DFT results

- NH3SO3 [Pbca]: r2SCAN+rVV10 shifted to the HSE06 gap refractive index at long wavelengths 1.60, electronic permittivity 2.57, refractive index at 589 nm 1.61, birefringence at long wavelengths 0.000, birefringence at 589 nm 0.001, Abbe number 81 [expt.: refractive index = 1.553 (298 K)]
- KPaBr5 [No. 15]: r2SCAN+rVV10 shifted to the HSE06 gap refractive index at long wavelengths 1.76, electronic permittivity 3.09, refractive index at 589 nm 1.79, birefringence at long wavelengths 0.059, birefringence at 589 nm 0.064, Abbe number 35
- BaHo2CoO5 [No. 62]: r2SCAN+U shifted to the HSE06 gap refractive index at long wavelengths 2.02, electronic permittivity 4.08, refractive index at 589 nm 2.06, birefringence at long wavelengths 0.035, birefringence at 589 nm 0.040, Abbe number 35
- CeMgTeO6 [No. 163]: r2SCAN shifted to the HSE06 gap refractive index at long wavelengths 2.02, electronic permittivity 4.07, refractive index at 589 nm 2.09, birefringence at long wavelengths 0.020, birefringence at 589 nm 0.029, Abbe number 17
- C7H3Br2NO [No. 2]: r2SCAN+rVV10 shifted to the HSE06 gap refractive index at long wavelengths 1.89, electronic permittivity 3.57, refractive index at 589 nm 1.95, birefringence at long wavelengths 0.521, birefringence at 589 nm 0.593, Abbe number 19
- K6Fe3Br14 [No. 1]: r2SCAN+U+rVV10 shifted to the HSE06 gap refractive index at long wavelengths 1.82, electronic permittivity 3.30, refractive index at 589 nm 1.92, birefringence at long wavelengths 0.013, birefringence at 589 nm 0.023, onset of direct absorption at 1 per μm 2.47 eV
- Na4Dy3ScTe8 [No. 166]: r2SCAN+rVV10 shifted to the HSE06 gap refractive index at long wavelengths 2.67, electronic permittivity 7.12, refractive index at 589 nm 3.09, birefringence at long wavelengths 0.203, birefringence at 589 nm 0.422, onset of direct absorption at 1 per μm 2.36 eV
- Rb2NpPuO6 [No. 225]: r2SCAN shifted to the HSE06 gap refractive index at long wavelengths 2.17, electronic permittivity 4.69, refractive index at 589 nm 2.27, Abbe number 13, onset of direct absorption at 1 per μm 3.04 eV, calculated onset above band gap 0.29 eV
- Fr2Pb3O6 [No. 12]: r2SCAN shifted to the HSE06 gap refractive index at long wavelengths 2.21, electronic permittivity 4.89, refractive index at 589 nm 3.06, birefringence at long wavelengths 0.240, birefringence at 589 nm 1.223, onset of direct absorption at 1 per μm 2.12 eV
- C7H7ClN2S [No. 2]: r2SCAN+rVV10 shifted to the HSE06 gap refractive index at long wavelengths 1.83, electronic permittivity 3.36, refractive index at 589 nm 1.89, birefringence at long wavelengths 0.352, birefringence at 589 nm 0.402, Abbe number 21
- CsNiH3 [No. 194]: r2SCAN shifted to the HSE06 gap refractive index at long wavelengths 2.11, electronic permittivity 4.44, refractive index at 589 nm 2.34, birefringence at long wavelengths 0.712, birefringence at 589 nm 1.104, onset of direct absorption at 1 per μm 3.04 eV
- C15H10F3NO2 [No. 4]: r2SCAN+rVV10 shifted to the HSE06 gap refractive index at long wavelengths 1.83, electronic permittivity 3.35, refractive index at 589 nm 1.91, birefringence at long wavelengths 0.196, birefringence at 589 nm 0.215, Abbe number 13
- NaCaAlH6 [No. 216]: r2SCAN shifted to the HSE06 gap refractive index at long wavelengths 1.92, electronic permittivity 3.70, refractive index at 589 nm 1.98, Abbe number 21, onset of direct absorption at 1 per μm 4.43 eV, calculated onset above band gap 1.22 eV
- EuY2F8 [No. 8]: r2SCAN shifted to the HSE06 gap refractive index at long wavelengths 1.55, electronic permittivity 2.41, refractive index at 589 nm 1.57, birefringence at long wavelengths 0.021, birefringence at 589 nm 0.021, Abbe number 62
- Cu3NbTe2S2 [Cmm2]: r2SCAN shifted to the HSE06 gap refractive index at long wavelengths 2.85, electronic permittivity 8.11, refractive index at 589 nm 3.30, birefringence at long wavelengths 0.223, birefringence at 589 nm 0.393, onset of direct absorption at 1 per μm 2.39 eV
- C6H4AgN5 [No. 2]: r2SCAN+rVV10 shifted to the HSE06 gap refractive index at long wavelengths 1.89, electronic permittivity 3.59, refractive index at 589 nm 1.95, birefringence at long wavelengths 0.497, birefringence at 589 nm 0.556, Abbe number 21
- Ba2MgGa2As4 [C2/m]: r2SCAN+rVV10 shifted to the HSE06 gap refractive index at long wavelengths 3.34, electronic permittivity 11.2, refractive index at 589 nm 3.90, birefringence at long wavelengths 0.162, birefringence at 589 nm 0.440, onset of direct absorption at 1 per μm 1.03 eV
- Na2CeN2 [No. 164]: r2SCAN+rVV10 shifted to the HSE06 gap refractive index at long wavelengths 2.52, electronic permittivity 6.34, refractive index at 589 nm 2.77, birefringence at long wavelengths 0.272, birefringence at 589 nm 0.381, Abbe number 6.3
- Rb2CeSnSe4 [No. 10]: r2SCAN+rVV10 shifted to the HSE06 gap refractive index at long wavelengths 2.82, electronic permittivity 7.93, refractive index at 589 nm 2.74, birefringence at long wavelengths 0.793, birefringence at 589 nm 0.495, onset of direct absorption at 1 per μm 0.94 eV